DFT results

cubic Ba4 Te3 [I4̄3d]
functional: r2SCAN+rVV10
unit cell volume: 1106 Å³
number of formula units Z: 4

orthorhombic Hg3 Mg1 Se2 Te2 [Cmm2]
functional: DFT-PBEsol
cell volume V (16 atoms): 498.1 Å³
volume per atom: 31.13 Å³

SiSe2 [Ibam]
functional: PET-MAD-S 1.6+D3(BJ) (machine-learned potential)
conventional cell volume: 337.0 Å³
number of formula units Z: 4

In6B [C2/m]
functional: DFT-r2SCAN
cell volume (Z = 20): 3352 Å³
volume per atom: 23.94 Å³

tetragonal Ga1 In1 N2 [P4̄m2]
functional: PBE+D3(BJ)
cell volume V (4 atoms): 54.04 Å³
volume per atom: 13.51 Å³

Li2AgSiO4 [C2/c]
functional: DFT-HSE06
cell volume V (32 atoms): 355.5 Å³

orthorhombic Al2 Cu1 Ni2 Ti1 [Amm2]
functional: EAM (force field)
conventional cell volume (12 atoms): 169.6 Å³

YHf2B6 [R-3m]
functional: rev-vdW-DF2
unit cell volume (hexagonal axes): 283.3 Å³
number of atoms in the cell: 27

K3NaCuCl6 [R-3m]
functional: PET-OMat-S (machine-learned potential)
cell volume V (hexagonal axes, Z = 3): 973.8 Å³
volume per atom: 29.51 Å³

Hf1 O4 Zr1 [Pc]
functional: SevenNet-0 (machine-learned potential)
unit cell volume: 138.0 Å³
number of atoms in the cell: 12

orthorhombic B2 Ta1 W1 [Amm2]
functional: DFT-r2SCAN
unit cell volume (Z = 2): 86.08 Å³
volume per atom: 10.76 Å³

rhombohedral Ge1 N2 Zr1 [R3̄m]
functional: DFT-PBE
unit cell volume (hexagonal axes, 12 atoms): 157.2 Å³